r2SCAN+U gives rhombohedral sodium lead plutonium oxide (NaPb₂PuO₆) (R3) a formation energy relative to the convex hull of 138 meV per atom and a mass density of 8.48 g cm⁻³. DFT (r2SCAN) predicts that orthorhombic gadolinium nickelate has a formation energy relative to the convex hull of 0.0 meV per atom, an atomization energy per atom of 5.90 eV/atom and a mass density of 8.17 g cm⁻³.